First-principles data

When KHSe [P4mm] is calculated with r2SCAN+rVV10, the conventional cell volume (Z = 1) is 69.06 Å³.
When Sr2SnSbP2 [P4mm] is calculated with r2SCAN+SOC, the unit cell volume is 172.7 Å³, the number of atoms in the cell is 6 and the volume per atom is 28.78 Å³.
We ran r2SCAN+SOC on HfMoN$_2$ [P$\bar{6}$] and found that its unit cell volume (12 atoms) is 138.2 Å³.
We ran r2SCAN+rVV10 on Y$_4$GeO$_8$ [C2/m] and found that its volume of the unit cell (Z = 2) is 361.0 Å³.
When InGa5Sb6 [R3] is calculated with SevenNet-0 (machine-learned potential), the cell volume V (hexagonal axes, 36 atoms) is 1119 Å³.
When KNaCdO$_2$ [C2/c] is calculated with r²SCAN, the unit cell volume is 343.0 Å³ and the number of atoms in the cell is 20.
We ran optB88-vdW on LiAg$_2$PS$_4$ [I$\bar{4}$2m] and found that its cell volume V is 346.6 Å³, its number of formula units Z is 2 and its volume per atom is 21.66 Å³.
When La$_2$Ag$_3$ [I4/mmm] is calculated with r²SCAN, the unit cell volume (Z = 2) is 255.2 Å³ and the volume per atom is 25.52 Å³.
When CaLaRu$_4$Ge$_4$ [P4/mmm] is calculated with r²SCAN, the unit cell volume is 184.7 Å³, the number of formula units Z is 1 and the volume per atom is 18.47 Å³.
We ran r²SCAN on Al2WSiON4 [P3m1] and found that its unit-cell volume is 94.77 Å³, its number of formula units Z is 1 and its volume per atom is 10.53 Å³.
When copper(I) selenide (Cu$_2$Se) [P$\bar{1}$] is calculated with r²SCAN, the unit-cell volume is 302.9 Å³ and the number of formula units Z is 6.
When tantalum tetratelluride (TaTe$_4$) [P4/mcc] is calculated with r²SCAN, the conventional cell volume is 303.0 Å³, the number of formula units Z is 2 and the volume per atom is 30.30 Å³.
When mercury(II) bromide iodide (HgIBr) [Cmc2$_1$] is calculated with GGA-PBE, the unit-cell volume is 545.0 Å³ and the number of formula units Z is 4.
We ran HSE on sulvanite-type Cu$_3$NbTe$_4$ and found that its volume of the conventional unit cell is 219.9 Å³ and its number of atoms in the cell is 8.
When SrPbSe2 [P4/mmm] is calculated with rSCAN, the unit cell volume (Z = 1) is 120.7 Å³.
When CoRuGeSi [P4mm] is calculated with MACE-MPA-0 (machine-learned potential), the volume of the unit cell is 52.67 Å³, the number of formula units Z is 1 and the volume per atom is 13.17 Å³.
We ran r²SCAN on CsMnIrH$_6$ [P2$_1$/c] and found that its unit-cell volume (Z = 8) is 1039 Å³.
We ran r²SCAN on Ru2Se3Br [R-3] and found that its cell volume (hexagonal axes) is 659.2 Å³ and its number of atoms in the cell is 36.
We ran GGA-PBE on rocksalt zirconium nitride [Fm$\bar{3}$m] and found that its unit cell volume is 97.09 Å³, its number of formula units Z is 4 and its volume per atom is 12.14 Å³.
When RbCrSnS$_4$ [Pm] is calculated with r2SCAN+rVV10, the unit-cell volume (7 atoms) is 177.1 Å³.
We ran r²SCAN on DyHgSn [P63/mmc] and found that its unit-cell volume is 308.3 Å³, its number of formula units Z is 4 and its volume per atom is 25.69 Å³.
We ran GGA-PBEsol on D011 nickel trialuminide and found that its unit cell volume is 229.6 Å³ and its number of formula units Z is 4.
When K$_4$NaAg$_3$O$_4$ [I$\bar{4}$2m] is calculated with MACE-MPA-0 (machine-learned potential), the volume of the unit cell (Z = 2) is 432.6 Å³.
When Ti$_4$NiBi$_2$ [I4/mcm] is calculated with PET-OMat-S (machine-learned potential), the cell volume is 546.4 Å³ and the number of atoms in the cell is 28.
We ran r²SCAN on NiAs-type manganese antimonide [P6$_3$/mmc] and found that its cell volume (Z = 2) is 86.44 Å³.
When Y$_2$Al$_5$C$_5$ [R3m] is calculated with r²SCAN, the cell volume (hexagonal axes, Z = 3) is 459.7 Å³.
We ran r²SCAN on SrPbIn2Ge8N14 [P3] and found that its unit cell volume is 331.5 Å³ and its number of formula units Z is 1.
When Ag2BaS2 [I4/mmm] is calculated with r2SCAN+rVV10, the volume of the unit cell (10 atoms) is 223.0 Å³.
When W$_4$Co$_2$InSn [Cmcm] is calculated with r²SCAN, the volume of the conventional unit cell (32 atoms) is 533.8 Å³ and the volume per atom is 16.68 Å³.
When Ag2HgSiS2Se2 [Fmm2] is calculated with HISS+SOC, the volume of the unit cell is 764.8 Å³ and the number of formula units Z is 4.
We ran r2SCAN+U+rVV10 on manganese(II) iodide (MnI$_2$) [Pbcn] and found that its unit cell volume (Z = 4) is 398.5 Å³ and its volume per atom is 33.21 Å³.
When PtAuF4 [C2/m] is calculated with WC, the conventional cell volume is 185.2 Å³ and the number of atoms in the cell is 12.